MgCdZn<sub>3</sub>Se<sub>5</sub> in R3m
functional: PBE+D3
unit-cell volume (hexagonal axes): 749.2 Å³
number of formula units Z: 3

SrTlO3 in Pm-3m
functional: DFT (r2SCAN)
unit-cell volume: 75.68 Å³
number of atoms in the cell: 5

La<sub>10</sub>Ga<sub>3</sub>Te<sub>3</sub> in P-62m
functional: DFT (r2SCAN)
unit-cell volume (16 atoms): 513.6 Å³

ordered In<sub>0.75</sub>Al<sub>0.25</sub>As<sub>0.5</sub>Sb<sub>0.5</sub> in Fmm2
functional: PET-OMAD-S (machine-learned potential)
unit-cell volume (32 atoms): 954.8 Å³

TiZrSeTe<sub>3</sub> in P1
functional: rVV10
unit-cell volume: 170.6 Å³
number of formula units Z: 1

Ti3InN in Pm-3m
functional: DFT (r2SCAN)
unit-cell volume (5 atoms): 73.75 Å³

Mo2Al in Cmcm
functional: r2SCAN+D3(BJ)
unit-cell volume (12 atoms): 182.0 Å³

Lu<sub>2</sub>NbO<sub>5</sub>(OH) in P2/c
functional: DFT (r2SCAN)
unit-cell volume (Z = 4): 448.4 Å³

CdP<sub>2</sub> in I4<sub>1</sub>22
functional: DFT (r2SCAN)
unit-cell volume (Z = 4): 269.1 Å³
volume per atom: 22.43 Å³

Ba<sub>2</sub>HfPtO<sub>6</sub> in Fm-3m
functional: PET-OMat-S (machine-learned potential)
unit-cell volume: 562.3 Å³
number of formula units Z: 4
volume per atom: 14.06 Å³

RhZr<sub>2</sub> in I4/mcm
functional: hybrid DFT (HSE06)
unit-cell volume: 239.2 Å³
number of formula units Z: 4

CaCuAs in P4/nmm
functional: PET-MAD-S 1.6 (machine-learned potential)
unit-cell volume: 116.4 Å³
number of formula units Z: 2

K<sub>2</sub>MoO<sub>4</sub>(CO<sub>2</sub>) in C2
functional: DFT (PBEsol)
unit-cell volume (20 atoms): 372.4 Å³

TiRu2Cu in P4/mmm
functional: PET-OMat-S (machine-learned potential)
unit-cell volume (4 atoms): 54.74 Å³
volume per atom: 13.69 Å³

ordered Mg<sub>0.75</sub>Zn<sub>0.25</sub>O in P4/mmm
functional: DFT (PBEsol)
unit-cell volume (8 atoms): 75.57 Å³

Sc2ZrCo in Pnma
functional: DFT (r2SCAN)
unit-cell volume (16 atoms): 322.7 Å³